First-principles data

A strontium interstitial in beta-SrCN2 in R-3m (in the growth limit that most favours this defect) was studied in r²SCAN with HSE06 band edges (remark: further charges may be stable), where its defect formation energy at the valence band maximum (q = +2) equals -3.19 eV, its defect formation energy at the valence band maximum (q = +1) equals -1.04 eV and its defect formation energy at the valence band maximum (q = 0) equals 2.40 eV. Within r²SCAN with HSE06 band edges, a magnesium-on-gallium substitution in SrGa2O4 in P2_1/c (lattice site 4e (0.4, 0.63, 0.59), growth environment where the defect forms most readily) is found to have a defect formation energy at the valence band maximum (q = +1) of 1.06 eV, a defect formation energy at the valence band maximum (q = 0) of 1.52 eV and a defect formation energy at the valence band maximum (q = -1) of 3.08 eV. Within r²SCAN with HSE06 band edges, a sulfur interstitial in GeS2 in I-42d (in the growth limit that most favours this defect) (remark: further charges may be stable) is found to have a defect formation energy at the valence band maximum (q = +3) of 0.65 eV, a defect formation energy at the valence band maximum (q = +2) of -0.17 eV, a defect formation energy at the valence band maximum (q = +1) of 0.38 eV and a defect formation energy at the valence band maximum (q = 0) of 0.97 eV. Within r²SCAN with HSE06 band edges, a samarium-on-yttrium substitution in YGG (Y3Ga5O12) (in the growth limit that most favours this defect) is found to have a defect formation energy at the valence band maximum (q = 0) of 0.10 eV. An aluminum-on-tin substitution in rutile SnO2 (in the growth limit that most favours this defect) was studied in r²SCAN with HSE06 band edges (remark: further charges may be stable), where its defect formation energy at the valence band maximum (q = +2) equals 2.49 eV, its defect formation energy at the valence band maximum (q = +1) equals 2.04 eV, its defect formation energy at the valence band maximum (q = 0) equals 2.04 eV and its defect formation energy at the valence band maximum (q = -1) equals 3.15 eV. A beryllium-on-boron substitution in Ba4B2ON4 in Cmce (in the growth limit that most favours this defect) was studied in r²SCAN with HSE06 band edges (remark: further charges may be stable), where its defect formation energy at the valence band maximum (q = 0) equals 2.02 eV and its defect formation energy at the valence band maximum (q = -1) equals 3.08 eV. Within r²SCAN with HSE06 band edges, interstitial Si in pyrochlore Sc2Si2O7 in Fd-3m (in the growth that favours it most) (remark: further charges may be stable) is found to have a defect formation energy at the valence band maximum (q = +4) of -8.00 eV, a defect formation energy at the valence band maximum (q = +3) of -3.30 eV, a defect formation energy at the valence band maximum (q = +1) of 4.97 eV and a defect formation energy at the valence band maximum (q = 0) of 9.39 eV. A tellurium interstitial in Bi2TeS2 in R3m (in the growth limit that most favours this defect) was studied in r²SCAN+rVV10 with HSE06 band edges (remark: further charges may be stable), where its defect formation energy at the valence band maximum (q = -2) equals 4.68 eV. Within r²SCAN with HSE06 band edges, a fluorine-on-selenium substitution in ordered Mg0.5Zn0.5Se0.5S0.5 in P3m1 (in the growth limit that most favours this defect) (remark: further charges may be stable) is found to have a defect formation energy at the valence band maximum (q = +1) of -1.21 eV and a defect formation energy at the valence band maximum (q = -1) of 4.29 eV. As on Si's site in hexagonal WSi2 in P6222 (in the growth that favours it most) was studied in r²SCAN with HSE06 band edges (remark: further charges may be stable), where its defect formation energy at the valence band maximum (q = +1) equals 1.75 eV and its defect formation energy at the valence band maximum (q = 0) equals 2.18 eV. A palladium interstitial in Ca2PdO4 in Pbam (reservoirs: phases into which the host would decompose) was studied in r²SCAN with HSE06 band edges, where its defect formation energy at the valence band maximum (q = +2) equals 1.95 eV, its defect formation energy at the valence band maximum (q = +1) equals 2.65 eV and its defect formation energy at the valence band maximum (q = 0) equals 4.12 eV. A hydrogen interstitial in ordered TiRhSb0.5As0.5 in Pm (in the growth limit that most favours this defect) was studied in r²SCAN with HSE06 band edges, where its defect formation energy at the valence band maximum (q = +1) equals 1.04 eV and its defect formation energy at the valence band maximum (q = -1) equals 2.90 eV. F on O's site in In2MoO4(TeO3)2 in P21/c (site 4e at 0.08 0.05 0.33, in the growth that favours it most) was studied in r²SCAN+rVV10 with HSE06 band edges, where its defect formation energy at the valence band maximum (q = +1) equals -1.64 eV, its defect formation energy at the valence band maximum (q = 0) equals 1.46 eV and its defect formation energy at the valence band maximum (q = -1) equals 5.30 eV. Within r²SCAN with HSE06 band edges, a bismuth interstitial in Bi2Mg4O9 in P-3c1 (reservoirs: phases into which the host would decompose) (remark: further charges may be stable) is found to have a defect formation energy at the valence band maximum (q = +3) of -2.33 eV, a defect formation energy at the valence band maximum (q = +2) of -0.56 eV, a defect formation energy at the valence band maximum (q = +1) of 1.82 eV and a defect formation energy at the valence band maximum (q = 0) of 4.63 eV. A zirconium-on-dysprosium substitution in RbDyS2 in R-3m (in the growth limit that most favours this defect) was studied in r²SCAN+rVV10 with HSE06 band edges (remark: further charges may be stable), where its defect formation energy at the valence band maximum (q = +1) equals -2.14 eV, its defect formation energy at the valence band maximum (q = 0) equals 0.30 eV and its defect formation energy at the valence band maximum (q = -1) equals 3.63 eV. Within r²SCAN+rVV10 with HSE06 band edges, a vacancy on the selenium sublattice in ordered MgSe0.75S0.25 in Pmn2_1 (2a site (0, 0.16, 0.62), most favorable growth conditions for the defect) (remark: further charges may be stable) is found to have a defect formation energy at the valence band maximum (q = +2) of -2.70 eV, a defect formation energy at the valence band maximum (q = +1) of -0.54 eV, a defect formation energy at the valence band maximum (q = 0) of 1.60 eV, a defect formation energy at the valence band maximum (q = -1) of 5.49 eV and a defect formation energy at the valence band maximum (q = -2) of 10.06 eV. Within r²SCAN with HSE06 band edges, a zinc-on-copper antisite in stannite-type Cu2ZnGeS4 (in the growth limit that most favours this defect) (remark: further charges may be stable) is found to have a defect formation energy at the valence band maximum (q = +1) of -0.23 eV. Within r²SCAN+rVV10 with HSE06 band edges, a vacancy on the selenium sublattice in GaSe in C2/m (most favourable growth environment for this defect, position 4i, (x, y, z) = (0.34, 0, 0.94)) (remark: further charges may be stable) is found to have a defect formation energy at the valence band maximum (q = +2) of 1.43 eV, a defect formation energy at the valence band maximum (q = +1) of 1.62 eV, a defect formation energy at the valence band maximum (q = 0) of 1.60 eV, a defect formation energy at the valence band maximum (q = -1) of 3.11 eV, a defect formation energy at the valence band maximum (q = -2) of 4.86 eV and a defect formation energy at the valence band maximum (q = -3) of 7.65 eV. A vacancy on the oxygen sublattice in LiNbO2 in P6_3/mmc (in the growth limit that most favours this defect) was studied in r²SCAN with HSE06 band edges, where its defect formation energy at the valence band maximum (q = 0) equals 0.95 eV, its defect formation energy at the valence band maximum (q = -1) equals 2.60 eV and its defect formation energy at the valence band maximum (q = -2) equals 4.77 eV. A carbon-on-nitrogen substitution in ordered CaGe0.5Si0.5N2 in I-4 (reservoirs: phases into which the host would decompose) was studied in r²SCAN with HSE06 band edges, where its defect formation energy at the valence band maximum (q = +3) equals 1.05 eV, its defect formation energy at the valence band maximum (q = +2) equals 1.92 eV, its defect formation energy at the valence band maximum (q = 0) equals 3.89 eV and its defect formation energy at the valence band maximum (q = -1) equals 5.79 eV. Within r²SCAN with HSE06 band edges, Bi on Ba's site in Ba2BiTaO6 in C2/m (in the growth that favours it most) (remark: further charges may be stable; The perfect crystal gains by a distortion that a defect or a carrier set off in another calculation, so it is probably unstable at 0 K, and these numbers are for the undistorted form) is found to have a defect formation energy at the valence band maximum (q = +3) of -1.17 eV, a defect formation energy at the valence band maximum (q = 0) of 2.15 eV, a defect formation energy at the valence band maximum (q = -1) of 4.10 eV, a defect formation energy at the valence band maximum (q = -2) of 6.20 eV and a defect formation energy at the valence band maximum (q = -3) of 8.06 eV. Within r²SCAN+rVV10 with HSE06 band edges, Al on Zn's site in Mg2HgZnSe4 in I-42m (in the growth that favours it most) is found to have a defect formation energy at the valence band maximum (q = +1) of -1.36 eV, a defect formation energy at the valence band maximum (q = 0) of 0.76 eV and a defect formation energy at the valence band maximum (q = -1) of 3.50 eV. Within r²SCAN with HSE06 band edges, a magnesium-on-thulium substitution in Tm4O4(BO3)Cl in P2_1/c (lattice site 4e (0.32, 0.61, 0.78), growth environment where the defect forms most readily) (remark: further charges may be stable) is found to have a defect formation energy at the valence band maximum (q = +2) of 0.74 eV, a defect formation energy at the valence band maximum (q = +1) of 1.30 eV, a defect formation energy at the valence band maximum (q = 0) of 1.85 eV and a defect formation energy at the valence band maximum (q = -1) of 3.37 eV. A carbon-on-antimony substitution in anti-Ruddlesden-Popper Ca4Sb2O (in the growth limit that most favours this defect) was studied in r²SCAN+rVV10 with HSE06 band edges, where its defect formation energy at the valence band maximum (q = +1) equals 2.78 eV, its defect formation energy at the valence band maximum (q = 0) equals 2.79 eV and its defect formation energy at the valence band maximum (q = -1) equals 3.25 eV. An ytterbium-on-cadmium substitution in AgCd2GaS4 in I-42m (in the growth limit that most favours this defect) was studied in r²SCAN with HSE06 band edges, where its defect formation energy at the valence band maximum (q = +1) equals -0.17 eV and its defect formation energy at the valence band maximum (q = 0) equals 0.87 eV. Within r²SCAN+rVV10 with HSE06 band edges, an arsenic-on-phosphorus substitution in Ba2In5P5 in Pnma (4c site at fractional coordinates (0.08, 0.25, 0.44), growth optimized for forming this defect) is found to have a defect formation energy at the valence band maximum (q = 0) of 0.03 eV. A praseodymium-on-lanthanum substitution in La3AlO6 in Cmc2_1 (4a site (0, 0.11, 0), most favorable growth conditions for the defect) was studied in r²SCAN with HSE06 band edges, where its defect formation energy at the valence band maximum (q = +3) equals -1.05 eV and its defect formation energy at the valence band maximum (q = -1) equals 5.86 eV. Within r²SCAN with HSE06 band edges, a vacancy on the rhodium sublattice in Sr2RhSbO6 in P2_1/c (in the growth limit that most favours this defect) (remark: further charges may be stable) is found to have a defect formation energy at the valence band maximum (q = -2) of 5.31 eV and a defect formation energy at the valence band maximum (q = -3) of 6.05 eV. Within r²SCAN with HSE06 band edges, a phosphorus-on-nitrogen substitution in w-BN in P6_3mc (in the growth limit that most favours this defect) is found to have a defect formation energy at the valence band maximum (q = +2) of 5.11 eV, a defect formation energy at the valence band maximum (q = +1) of 4.94 eV and a defect formation energy at the valence band maximum (q = 0) of 5.58 eV. Within r²SCAN with HSE06 band edges, Zn vacancy in La3ZnAlS7 in P63 (in the growth that favours it most) is found to have a defect formation energy at the valence band maximum (q = +2) of -0.51 eV, a defect formation energy at the valence band maximum (q = +1) of 0.26 eV, a defect formation energy at the valence band maximum (q = 0) of 1.09 eV and a defect formation energy at the valence band maximum (q = -2) of 3.15 eV. Within r²SCAN with HSE06 band edges, an aluminum-on-tin substitution in Ca6SnO8 in Fm-3m (in the growth limit that most favours this defect) (remark: further charges may be stable) is found to have a defect formation energy at the valence band maximum (q = -1) of 3.37 eV. A fluorine-on-oxygen substitution in CaGaO(BO3) in Ccc2 (Wyckoff position 8d at (0.15, 0.37, 0.73), chemical potential limit that minimizes the defect formation energy) was studied in r²SCAN with HSE06 band edges (remark: further charges may be stable), where its defect formation energy at the valence band maximum (q = +1) equals -2.16 eV and its defect formation energy at the valence band maximum (q = -1) equals 6.89 eV.